PET-OMat-S (machine-learned potential) gives CoIr3Ge2Si2 in P4mm a volume of the unit cell of 114.0 Å³ and a number of formula units Z of 1.
DFT-r2SCAN predicts that antiperovskite Ca3BiN in Pm-3m has a volume of the conventional unit cell of 116.6 Å³ and a number of atoms in the cell of 5.
r2SCAN+rVV10 gives Cd4RbP3 in R-3m a unit cell volume (hexagonal axes) of 597.1 Å³, a number of atoms in the cell of 24 and a volume per atom of 24.88 Å³.
DFT-PBEsol gives AgY2Mg in P4mm a volume of the unit cell of 98.16 Å³ and a number of atoms in the cell of 4.
DFT-r2SCAN predicts that Nb10Ta2Cu13O36 in C2/m has a cell volume (Z = 2) of 1673 Å³.
DFT-r2SCAN predicts that AuBaSi3 in I4mm has a cell volume of 206.4 Å³, a number of atoms in the cell of 10 and a volume per atom of 20.64 Å³.
PET-MAD-S 1.6 (machine-learned potential) predicts that HgCdMgSe3 in P3m1 has a unit cell volume (6 atoms) of 169.9 Å³.
DFT-r2SCAN predicts that ZnNi2Ca2 in Immm has a cell volume V (10 atoms) of 189.1 Å³.
DFT-PBEsol gives In3P2Sb in I4/mmm a cell volume of 274.2 Å³, a number of formula units Z of 2 and a volume per atom of 22.85 Å³.
SevenNet-0 (machine-learned potential) predicts that Nb2Ti5C3N4 in R3m has a unit cell volume (hexagonal axes) of 429.9 Å³ and a number of formula units Z of 3.
MS0 predicts that RuCu2 in I4/mmm has a unit cell volume (Z = 2) of 72.46 Å³ and a volume per atom of 12.08 Å³.
DFT-r2SCAN gives Al4Mo3B2 in P2/c a unit cell volume of 918.0 Å³, a number of formula units Z of 8 and a volume per atom of 12.75 Å³.